Computed values

CaMg4Tl2Ge in No. 123; r²SCAN; density: 5.18 g/cm³; energy above competing phases: 43 meV/atom; cohesive energy: 2.38 eV/atom; states at Fermi level: 0.34 per eV per atom
chalcopyrite CuGaTe2 in No. 122; LAK; mean electron effective mass: 0.09 electron masses
Hg3In2Se5I2 in No. 1; r2SCAN+rVV10; density: 6.57 g/cm³; cohesive energy: 2.44 eV/atom
CsGaO2 in No. 122; r²SCAN; net magnetic moment: 0.00 μB per atom
β1-NiZn in No. 123; GGA-PBEsol; resistivity times mean free path, ρλ (in the basal plane): 13.09 10⁻¹⁶ Ω m²; resistivity times mean free path, ρλ (along c): 6.346 10⁻¹⁶ Ω m²
MgRh3 in No. 221; r²SCAN; net magnetic moment: 0.00 μB per atom
NbSiC2 in No. 160; PET-OMAD-S (machine-learned potential); volume: 12.2 Å³ per atom
InAlN2 in Cm; PBE+rVV10L; calculated widest gap near the Fermi level: 1.113 eV; calculated gap between filled and empty levels: 1.113 eV [measured: Al0.5In0.5N (alloy, wurtzite, P63mc): optical gap 2.56 eV (film, sputtered on sapphire, degenerate n-type 10^20-10^21 cm-3, Burstein-Moss shifted)]